DFT results

HISS run on Mo2Ru3Ni (P3m1, #156) finished: unit cell volume = 80.37 Å³, number of formula units Z = 1
PET-OMat-S (machine-learned potential) run on Fe3PtNi4 (C2/m, #12) finished: unit-cell volume (Z = 2) = 189.1 Å³
DFT-r2SCAN run on Ti2FeIrSb2 (R3m, #160) finished: volume of the unit cell (hexagonal axes, 18 atoms) = 334.1 Å³
DFT-r2SCAN run on MnRhAs (P4/nmm) finished: volume of the unit cell = 92.34 Å³, number of formula units Z = 2
DFT-PBEsol run on In3As2N (Cmc2_1, #36) finished: conventional cell volume (Z = 4) = 552.3 Å³, volume per atom = 23.01 Å³
DFT-r2SCAN run on HfZr3N2 (Amm2, #38) finished: volume of the unit cell = 191.3 Å³, number of formula units Z = 2, volume per atom = 15.94 Å³
DFT-r2SCAN run on L12 ScIn3 finished: volume of the unit cell (4 atoms) = 90.63 Å³
DFT-r2SCAN run on Ag24OS7F8 (R3) finished: volume of the unit cell (hexagonal axes, 120 atoms) = 2122 Å³, volume per atom = 17.68 Å³
PET-OMAD-S (machine-learned potential) run on CuIn3Sb2S2 (P-4m2, #115) finished: conventional cell volume = 215.9 Å³, number of formula units Z = 1
r²SCAN+U run on Rb3AgNi2F9 (C2/m, #12) finished: cell volume V = 435.6 Å³, number of atoms in the cell = 30
EAM (force field) run on Cu2Ag (I4/mmm, #139) finished: conventional cell volume (Z = 2) = 84.13 Å³
DFT-r2SCAN run on chalcopyrite AgInSe2 (I-42d, #122) finished: unit cell volume (16 atoms) = 449.1 Å³